Computed values

We ran r²SCAN+SOC on full-Heusler YPd2Sn and found that its unit cell volume is 307.6 Å³ and its number of atoms in the cell is 16.
When monoclinic KLaZr2S6 (space group C2/m, #12) is calculated with r2SCAN, the volume of the conventional unit cell (20 atoms) is 608.4 Å³.
When trigonal Nb3Mn8Ru (space group P3m1, #156) is calculated with r2SCAN, the unit cell volume (Z = 1) is 171.7 Å³.
When PbMnF6 (space group R-3m) is calculated with PBEsol, the unit cell volume (hexagonal axes, Z = 3) is 303.3 Å³.
We ran r2SCAN on monoclinic Ba3Sn3Bi4 (space group C2/m, #12) and found that its volume of the conventional unit cell (20 atoms) is 757.4 Å³ and its volume per atom is 37.87 Å³.
We ran PBEsol on tetragonal AgBiOSe (space group P4/nmm, #129) and found that its unit-cell volume (8 atoms) is 147.9 Å³ and its volume per atom is 18.49 Å³.
When tetragonal YAgCu (space group I4mm, #107) is calculated with PBEsol, the cell volume V (Z = 2) is 112.7 Å³.
We ran rev-vdW-DF2 on rhombohedral InSnS (space group R-3m, #166) and found that its unit cell volume (hexagonal axes, 18 atoms) is 539.9 Å³.
We ran r2SCAN on monoclinic ordered CoPSe0.5S0.5 (space group P21, #4) and found that its volume of the unit cell is 166.2 Å³ and its number of atoms in the cell is 12.
When rhombohedral CdGaAsSe (space group R3m, #160) is calculated with HSE06, the unit cell volume (hexagonal axes) is 308.1 Å³ and the number of atoms in the cell is 12.
When AuCl6F2 (space group P-1) is calculated with r²SCAN+rVV10, the unit-cell volume (9 atoms) is 199.6 Å³ and the volume per atom is 22.18 Å³.
When monoclinic K2Hf2O5 (space group C2/m, #12) is calculated with PBEsol, the volume of the conventional unit cell (Z = 2) is 324.4 Å³.